Simulation summary

Compound; Space group; Theory; Indium 5p occupation number per atom; Iodine 5p occupation number per atom; DOS-weighted average of E − E_VBM over occupied I 5p states [eV]
rhombohedral TlYIn₂I₆; R3, #146; r2SCAN+rVV10; 0.9; 5.3; -2.04